Computed values

formula & space group & theory & remark & result \\
\hline
CdTi9S16 & P-3m1 & DFT-r2SCAN & - & unit cell volume 500.2 Å³; number of atoms in the cell 26 \\
F3 K3 Nb1 O3 Tl1 & Aem2 & r2SCAN+rVV10 & - & unit cell volume 747.1 Å³; number of atoms in the cell 44 \\
TlCuO & Cmcm & DFT-HSE06 & - & cell volume 246.6 Å³; number of formula units Z 4; volume per atom 20.55 Å³ \\
beryllium phosphide & P63/mmc & r2SCAN+D4 & - & unit-cell volume (Z = 2) 135.1 Å³ \\
C3 In2 N6 & R-3c & DFT-r2SCAN & - & cell volume (hexagonal axes) 929.9 Å³; number of formula units Z 6 \\
La3 N1 Sn1 & Imm2 & BLYP & doubtful: it relaxed to a cell whose proportions differ from the given one's by over 8% & cell volume V 306.8 Å³; number of atoms in the cell 10 \\
spinel mercury chromium sulfide & - & DFT-PBE & - & volume of the conventional unit cell 1104 Å³; number of formula units Z 8; volume per atom 19.72 Å³ \\
O6 Sn1 Sr2 Zr1 & P21/c & DFT-r2SCAN & - & cell volume V 271.5 Å³; number of formula units Z 2 \\
K3 Mg1 Np2 O9 & P-3m1 & DFT-r2SCAN & - & volume of the conventional unit cell 213.9 Å³; number of formula units Z 1; volume per atom 14.26 Å³ \\
Co4 P10 Si2 Sr1 & Pnnm & DFT-r2SCAN & - & unit cell volume 479.7 Å³; number of atoms in the cell 34 \\
Ca1 Ga1 Pt2 Zn1 & P4/nmm & r2SCAN+D3(BJ) & - & unit-cell volume (10 atoms) 180.7 Å³ \\
Ni4 Ti3 & P-6m2 & DFT-r2SCAN & - & unit cell volume (Z = 1) 89.18 Å³; volume per atom 12.74 Å³ \\